Computed values

* orthorhombic V6Si5 in Ibam, no. 72: r²SCAN magnetic moment 1.31 μB/formula unit
* cubic TlCrF3 in Pm-3m, no. 221: r²SCAN total magnetic moment 4.0 μB per formula unit
* Sn2Nb2O7 in C2/m: r²SCAN total magnetic moment 0.00 μB per formula unit
* NdBO3 in R-3c: r²SCAN (remark: 4f moments left out) net magnetic moment 0.00 μB/formula unit
* orthorhombic CrMo2Pd6Zn3 in Cmmm, no. 65: BLYP (remark: not the ground state) magnetic moment 3.34 μB per formula unit
* trigonal Ni3CoTe8 in P-3m1, no. 164: r2SCAN+rVV10 net moment 0.00 μB/formula unit
* orthorhombic MgZnS2 in Pna21, no. 33: r2SCAN+rVV10 total magnetic moment per formula unit 0.00 μ_B
* hexagonal SrCdSn in P63mc, no. 186: PBE total magnetic moment 0.00 μB per formula unit